Task: estimate the r²SCAN result for intermetallic Na3Sn (space group I4/mmm).
Answer: volume of the unit cell (Z = 2) 220.6 Å³ and volume per atom 27.58 Å³

Q: What does GGA-PBE give for FeScSbO6 (space group P-31c)?
A: The volume of the unit cell is 202.1 Å³, the number of atoms in the cell is 18 and the volume per atom is 11.23 Å³.